Compound & Symmetry & Functional & r2SCAN-calculated adhesion work W_adh at the interface with GaN(10−10) [J m⁻²] & W_adh/(2γ_film) on GaN(10−10) calculated with r²SCAN \\
\hline
tetragonal Er2MgGa2 & No. 127 & r2SCAN & 1.90 & 0.67 \\